Simulation summary

Formula, Symmetry, Theory, Result
DyGa₃ intermetallic, R3̄m, r2SCAN meta-GGA, N(EF) 0.27 per eV per atom
sodium lithium silver carbide Na₂LiAg₃C₆, R32, DFT (PBEsol), electron effective mass 0.40 m0